Computed values

crystal & symmetry & method & result \\
\hline
FeCoPd$_{2}$As$_{2}$ (iron cobalt palladium arsenide) & P$\bar{4}$m2 & r2SCAN meta-GGA & unit cell volume (Z = 1) 85.44 Å³ \\
HfC (hafnium carbide) & P6$_{3}$/mmc & DFT (PBE) & conventional cell volume 59.66 Å³; number of formula units Z 2; volume per atom 14.92 Å³ \\
tiemannite (HgSe) & - & DFT (PBEsol) & volume of the conventional unit cell 236.2 Å³; number of formula units Z 4 \\
Na$_{3}$BSe$_{2}$S & Cc & r2SCAN meta-GGA & unit cell volume 631.2 Å³; number of atoms in the cell 28 \\
CaSiO3 & P21/c & r2SCAN meta-GGA & unit cell volume 490.8 Å³; number of atoms in the cell 40 \\
Sn3Si2Ge4C3 & Cm & SG4 & unit cell volume 444.0 Å³; number of formula units Z 2 \\
MoPd4 & I4/m & MEAM (force field) & unit cell volume 148.1 Å³; number of formula units Z 2; volume per atom 14.81 Å³ \\
intermetallic Mo$_{5}$Ir$_{3}$ & Amm2 & r2SCAN meta-GGA & unit cell volume (16 atoms) 240.0 Å³ \\
Li$_{2}$Nd$_{2}$Ge$_{3}$ (lithium neodymium germanide) & Cmcm & r2SCAN meta-GGA & unit cell volume (28 atoms) 576.0 Å³ \\
RbLaSe$_{2}$ (rubidium lanthanum selenide) & R$\bar{3}$m & HSE06 hybrid DFT & conventional cell volume (hexagonal axes) 410.5 Å³; number of formula units Z 3 \\
Na4Ag2Co3O6 & C2/c & PBE+U & unit cell volume (Z = 4) 802.8 Å³ \\
tetragonal SrSnO$_{3}$ & - & N12 & conventional cell volume 262.1 Å³; number of atoms in the cell 20; volume per atom 13.11 Å³ \\